Crystal	Symmetry	Method	BSE-calculated cross-section σ at the first peak of the nitrogen K-edge NEXAFS spectrum [Mb]
CaAl₃(NO₂)F₁₂	Cmcm	the Bethe-Salpeter equation for an X-ray absorption spectrum (on r2SCAN's bands)	15.39